crystal & symmetry & method & E$_{f}$ [eV per atom] \\
\hline
C$_{22}$H$_{40}$N$_{10}$O$_{8}$ & P$\bar{1}$, no. 2 & r²SCAN+rVV10 & -0.38 \\
BiAlH$_{6}$ & Fm$\bar{3}$m, no. 225 & SevenNet-0 (machine-learned potential) & 0.23 \\
K$_{2}$MgAu$_{2}$ & Immm, no. 71 & r²SCAN+rVV10 & -0.25 \\
BeCdSi$_{2}$As$_{4}$ & I$\bar{4}$, no. 82 & r2SCAN & -0.21 \\